First-principles data

When BaNb3S6 (P63/mcm) is calculated with r2SCAN, the occupation n_5p per Ba atom is 6.0, the occupied Ba 5p band center relative to the Fermi level is -13.63 eV, the occupation n_4d per Nb atom is 4.1, the occupation n_3p per S atom is 4.6 and the occupied S 3p band center relative to the Fermi level is -3.57 eV.
We ran r2SCAN on Pd4PtZn3 (Pmmm) and found that its occupation n_4d per Pd atom is 9.5, its occupied Pd 4d band center relative to the Fermi level is -2.89 eV, its occupation n_5d per Pt atom is 9.2, its occupied Pt 5d band center relative to the Fermi level is -2.63 eV, its occupation n_3d per Zn atom is 10 and its occupied Zn 3d band center relative to the Fermi level is -7.18 eV.
When Ca2ZnIn (Fm-3m) is calculated with r2SCAN, the occupation n_3d per Zn atom is 10, the occupied Zn 3d band center relative to the Fermi level is -7.15 eV, the occupation n_5s per In atom is 1.6, the occupied In 5s band center relative to the Fermi level is -5.27 eV, the occupation n_5p per In atom is 3.6 and the occupied In 5p band center relative to the Fermi level is -1.22 eV.
When C24H26Cl2N4O12 (P2/c) is calculated with r2SCAN+rVV10, the occupation n_2p per N atom is 3.5, the N 2p-band center vs. VBM (occupied states) is -6.58 eV, the occupation n_3p per Cl atom is 5.7 and the Cl 3p-band center vs. VBM (occupied states) is -0.15 eV.
We ran r2SCAN on La2RhPdP2O2 (P-4m2) and found that its occupation n_4d per Pd atom is 9.2, its occupied Pd 4d band center relative to the Fermi level is -4.37 eV, its occupation n_3p per P atom is 3.6, its occupied P 3p band center relative to the Fermi level is -4.19 eV, its occupation n_2p per O atom is 4.7 and its occupied O 2p band center relative to the Fermi level is -4.13 eV.
When LiNpVO6 (P-1) is calculated with r2SCAN+U, the occupation n_2p per O atom is 4.6 and the O 2p-band center vs. VBM (occupied states) is -2.41 eV.
When Ba3NpN4 (Pmn21) is calculated with r2SCAN, the occupation n_5p per Ba atom is 5.9, the Ba 5p-band center vs. VBM (occupied states) is -12.98 eV, the occupation n_6d per Np atom is 2.2, the Np 6d-band center vs. VBM (occupied states) is -2.85 eV, the occupation n_5f per Np atom is 3.9 and the Np 5f-band center vs. VBM (occupied states) is -1.52 eV.
We ran r2SCAN on Ba2AgZn3In4 (P-4m2) and found that its occupation n_5p per Ba atom is 6.0, its occupied Ba 5p band center relative to the Fermi level is -13.65 eV, its occupation n_4d per Ag atom is 9.8, its occupied Ag 4d band center relative to the Fermi level is -4.95 eV, its occupation n_3d per Zn atom is 10 and its occupied Zn 3d band center relative to the Fermi level is -7.34 eV.
We ran r2SCAN on Zr3NbSb (C2/m) and found that its occupation n_4d per Zr atom is 3.1, its occupied Zr 4d band center relative to the Fermi level is -1.66 eV, its occupation n_4d per Nb atom is 4.3, its occupied Nb 4d band center relative to the Fermi level is -1.44 eV, its occupation n_5s per Sb atom is 1.5 and its occupied Sb 5s band center relative to the Fermi level is -10.35 eV.
When YPdP (Pnma) is calculated with r2SCAN, the occupation n_4d per Y atom is 2.1, the occupied Y 4d band center relative to the Fermi level is -3.43 eV, the occupation n_4d per Pd atom is 9.3, the occupied Pd 4d band center relative to the Fermi level is -3.71 eV, the occupation n_3p per P atom is 3.9 and the occupied P 3p band center relative to the Fermi level is -4.01 eV.
We ran r2SCAN on NiCu6Au (P4/mmm) and found that its occupation n_3d per Ni atom is 9.0, its occupied Ni 3d band center relative to the Fermi level is -1.32 eV, its occupation n_3d per Cu atom is 9.8, its occupied Cu 3d band center relative to the Fermi level is -2.75 eV, its occupation n_5d per Au atom is 9.7 and its occupied Au 5d band center relative to the Fermi level is -5.21 eV.
We ran r2SCAN on LaPt3In3 (P63/m) and found that its occupation n_5d per La atom is 1.9, its occupied La 5d band center relative to the Fermi level is -3.50 eV, its occupation n_4f per La atom is 0.2, its occupied La 4f band center relative to the Fermi level is -2.48 eV, its occupation n_5d per Pt atom is 9.0 and its occupied Pt 5d band center relative to the Fermi level is -3.44 eV.
When MgMn5Cr(PO4)6 (P1) is calculated with r2SCAN+U, the occupation n_3d per Mn atom is 5.0, the Mn 3d-band center vs. VBM (occupied states) is -3.13 eV, the occupation n_3d per Cr atom is 4.0, the Cr 3d-band center vs. VBM (occupied states) is -2.38 eV, the occupation n_3p per P atom is 1.0 and the P 3p-band center vs. VBM (occupied states) is -5.85 eV.
We ran r2SCAN on Ba2SrGa2Sn2 (Immm) and found that its occupation n_5p per Ba atom is 6.0, its occupied Ba 5p band center relative to the Fermi level is -14.26 eV, its occupation n_4s per Ga atom is 1.2, its occupied Ga 4s band center relative to the Fermi level is -6.75 eV, its occupation n_4p per Ga atom is 2.6 and its occupied Ga 4p band center relative to the Fermi level is -2.71 eV.
We ran r2SCAN on LaMg5Sn2 (Immm) and found that its occupation n_5d per La atom is 2.4, its occupied La 5d band center relative to the Fermi level is -2.00 eV, its occupation n_4f per La atom is 0.2, its occupied La 4f band center relative to the Fermi level is -1.30 eV, its occupation n_5s per Sn atom is 1.6 and its occupied Sn 5s band center relative to the Fermi level is -7.97 eV.
When Mn9Fe4Ga11 (Cmmm) is calculated with r2SCAN, the occupation n_3d per Mn atom is 5.7, the occupied Mn 3d band center relative to the Fermi level is -2.72 eV, the occupation n_3d per Fe atom is 6.8, the occupied Fe 3d band center relative to the Fermi level is -2.71 eV, the occupation n_4s per Ga atom is 1.1 and the occupied Ga 4s band center relative to the Fermi level is -7.44 eV.